Calculated properties

[rMS-RPBEl] AlB2NSb2 (P3m1): unit cell volume (6 atoms) = 96.76 Å³, volume per atom = 16.13 Å³
[HSE06] MgCd₂S₂Se (P1, no. 1): volume of the conventional unit cell = 244.0 Å³, number of atoms in the cell = 12
[PBEsol] Y₂ZnSi₃ (P6̄m2, no. 187): cell volume = 110.9 Å³, number of atoms in the cell = 6
[r2SCAN] BaCu₃As₃ (Pm3̄n, no. 223): cell volume (14 atoms) = 296.8 Å³
[WC] LuS2 (C2/m): conventional cell volume = 251.2 Å³, number of formula units Z = 4, volume per atom = 20.94 Å³
[AM05] MgCd4HgSe3S3 (Cm): unit-cell volume (Z = 2) = 641.5 Å³
[PBE] Ca₂ZrHfO₆ (I4/m, no. 87): unit cell volume = 266.8 Å³, number of formula units Z = 2
[vdW-DF-cx] LaI₂ (I4/mmm, no. 139): unit-cell volume (Z = 2) = 206.6 Å³